Computed values

Within MACE-MPA-0 (machine-learned potential), Ca2LaNbO6 (I4/m) (remark: without LO-TO splitting) is found to have a highest phonon wavenumber at q = 0 (without LO–TO splitting) of 776 cm⁻¹.
Within r2SCAN, MgCd2ZnTe4 (P-42m) (remark: without LO-TO splitting) is found to have a highest phonon wavenumber at q = 0 (without LO–TO splitting) of 253 cm⁻¹.
Within PET-OMat-S (machine-learned potential), RuCuC5N6O (I4mm) (remark: without LO-TO splitting) is found to have a highest phonon wavenumber at q = 0 (without LO–TO splitting) of 2245 cm⁻¹.
Within MACE-MPA-0 (machine-learned potential), orthorhombic Ba$_{2}$Ag$_{3}$Ga (No. 25) (remark: without LO-TO splitting) is found to have a highest phonon wavenumber at q = 0 (without LO–TO splitting) of 141 cm⁻¹.
TaNi3 (Pmmn) was studied in r2SCAN (remark: without LO-TO splitting), where its highest phonon wavenumber at q = 0 (without LO–TO splitting) equals 268 cm⁻¹.
monoclinic BaCrSe$_{2}$F (No. 11) was studied in r2SCAN (remark: without LO-TO splitting), where its highest phonon wavenumber at q = 0 (without LO–TO splitting) equals 427 cm⁻¹.
Within HSE06, rhombohedral Cd$_{2}$AlBiO$_{6}$ (No. 146) (remark: without LO-TO splitting) is found to have a highest phonon wavenumber at q = 0 (without LO–TO splitting) of 691 cm⁻¹.
cubic Rh$_{2}$ZnAl (No. 225) (under uniaxial strain of +1% in the [001] direction) was studied in PBEsol (remark: without LO-TO splitting), where its highest phonon wavenumber at q = 0 (without LO–TO splitting) equals 304 cm⁻¹.